Computed values

According to r2SCAN+rVV10, β-SnSe in Cmcm has an energy relative to the Pnma phase of 15.62 meV/atom.